Computed values

## tetragonal SnAl<sub>7</sub> in P4/mmm
optB86b-vdW results
volume of the unit cell: 144.2 Å³
number of formula units Z: 1

## tetragonal Co<sub>5</sub>AlIn<sub>2</sub> in I4/mmm
r2SCAN results
volume of the unit cell (16 atoms): 212.1 Å³

## orthorhombic TaNi<sub>5</sub> in Cmmm
r2SCAN results
volume of the unit cell: 137.9 Å³
number of formula units Z: 2

## hexagonal Y<sub>2</sub>HfCu<sub>6</sub> in P6/mmm
r2SCAN+D3(BJ)-ATM+SOC results
volume of the unit cell: 150.6 Å³
number of formula units Z: 1

## zinc-blende InP
RPBE results
volume of the unit cell (Z = 4): 217.8 Å³
volume per atom: 27.22 Å³

## cubic ScRu<sub>2</sub>Si in Fm-3m
r2SCAN results
volume of the unit cell (16 atoms): 225.0 Å³
volume per atom: 14.06 Å³

## tetragonal Y<sub>4</sub>HfN<sub>5</sub> in I4/m
BEEF-vdW results
volume of the unit cell: 280.5 Å³
number of atoms in the cell: 20

## trigonal BaSr<sub>2</sub>As<sub>2</sub> in P-3m1
r2SCAN results
volume of the unit cell (5 atoms): 182.6 Å³

## tetragonal CaCo<sub>2</sub>Si<sub>2</sub>N in I4/mmm
r2SCAN results
volume of the unit cell: 162.0 Å³
number of formula units Z: 2

## monoclinic In<sub>4</sub>GaSb<sub>5</sub> in Cm
LDA results
volume of the unit cell: 655.4 Å³
number of atoms in the cell: 20

## hexagonal Mg<sub>4</sub>IrRhSn<sub>2</sub> in P-6m2
r2SCAN results
volume of the unit cell (Z = 1): 153.5 Å³
volume per atom: 19.19 Å³

## tetragonal Ag<sub>2</sub>CuAsSe<sub>4</sub> in I-4
SCAN0 results
volume of the unit cell (16 atoms): 383.8 Å³